First-principles data

Compound & Space group & Theory & Result \\
\hline
sodium silver fluoride (NaAg$_{2}$F$_{4}$) & I4$_{1}$/amd & DFT-r2SCAN & opaque-surface solar absorptance α$_{sol}$ 87 %; visible light transmittance of a 10 nm film 96 %; width of the hyperbolic region 0.66 eV; average interband contribution to Im(ε) in the 800–2500 nm range 0.37 \\
barium strontium germanide (Ba$_{2}$SrGe$_{2}$) & Immm & DFT-r2SCAN & opaque-surface solar absorptance α$_{sol}$ 56 %; visible light transmittance of a 10 nm film 28 %; width of the hyperbolic region 0.00 eV; average interband contribution to Im(ε) in the 800–2500 nm range 10 \\
rock-salt EuSe & Fm-3m & r2SCAN+rVV10 & opaque-surface solar absorptance α$_{sol}$ 78 %; visible light transmittance of a 10 nm film 79 %; average interband contribution to Im(ε) in the 800–2500 nm range 7.7 \\
Hg3NbF6 & P-31m & r2SCAN+rVV10 & opaque-surface solar absorptance α$_{sol}$ 35 %; width of the hyperbolic region 3.42 eV; average interband contribution to Im(ε) in the 800–2500 nm range 0.43 \\
CdPd3O4 & Pm-3n & DFT-r2SCAN & opaque-surface solar absorptance α$_{sol}$ 61 %; visible light transmittance of a 10 nm film 42 %; average interband contribution to Im(ε) in the 800–2500 nm range 10 \\
As$_{3}$Ga$_{4}$N & P$\bar{4}$3m & DFT-r2SCAN & opaque-surface solar absorptance α$_{sol}$ 70 %; visible light transmittance of a 10 nm film 64 %; average interband contribution to Im(ε) in the 800–2500 nm range 2.9 \\
calcium copper gold phosphide (Ca$_{2}$CuAuP$_{2}$) & P$\bar{6}$m2 & DFT-r2SCAN & opaque-surface solar absorptance α$_{sol}$ 61 %; visible light transmittance of a 10 nm film 23 %; width of the hyperbolic region 0.00 eV; average interband contribution to Im(ε) in the 800–2500 nm range 3.2 \\
strontium zinc indium germanide (Sr$_{3}$Zn$_{2}$In$_{2}$Ge$_{4}$) & P$\bar{3}$m1 & DFT-r2SCAN & opaque-surface solar absorptance α$_{sol}$ 51 %; visible light transmittance of a 10 nm film 20 %; width of the hyperbolic region 0.00 eV; average interband contribution to Im(ε) in the 800–2500 nm range 6.6 \\
potassium nitride (K$_{2}$N$_{3}$) & Fdd2 & r2SCAN+rVV10 & opaque-surface solar absorptance α$_{sol}$ 57 %; visible light transmittance of a 10 nm film 85 %; width of the hyperbolic region 1.71 eV; average interband contribution to Im(ε) in the 800–2500 nm range 0.16 \\
ytterbium gallium selenide (YbGa$_{2}$Se$_{4}$) & Cccm & r2SCAN+rVV10 & opaque-surface solar absorptance α$_{sol}$ 77 %; visible light transmittance of a 10 nm film 78 %; width of the hyperbolic region 0.00 eV; average interband contribution to Im(ε) in the 800–2500 nm range 2.8 \\